| Compound | Symmetry | Functional | V_MLIP (MLIP-relaxed geometry, not DFT-relaxed) [A^3/atom] | Energy of formation ΔEf from a machine-learned interatomic potential at the geometry optimized with that potential rather than DFT [eV per atom] | ML-potential decomposition energy (negative if stable, structure relaxed by the potential and not by DFT) [meV per atom] |
|---|---|---|---|---|---|
| HfTa3SbSe | P4mm | a learned potential, on a structure that the potential relaxed and DFT didn't | 19.80 | -0.524 | 82 |
| Y4C9 | I-43d | a learned potential, on a structure that the potential relaxed and DFT didn't | 13.14 | -0.173 | 206 |
| YBeH2BO5 | P21/c | a learned potential, on a structure that the potential relaxed and DFT didn't | 8.21 | -2.681 | 46 |